Simulation summary

| formula | symmetry | method | direction-averaged coefficient of linear thermal expansion (CLTE) at 300 K [×10⁻⁶ K⁻¹] | fully quasi-harmonic thermal expansion coefficient at 300 K [×10⁻⁶ K⁻¹] | electronic part of the thermal expansion [×10⁻⁶ K⁻¹] | Gruneisen constant at 300 K | (∂P/∂T)_V at 300 K [MPa/K] | zero-point volume expansion [% of volume] |
|---|---|---|---|---|---|---|---|---|
| Al4La | I4/mmm, No. 139 | r2SCAN meta-GGA | 14.1 | 15.2 | 0.1 | 1.67 | 3.0 | 0.63 |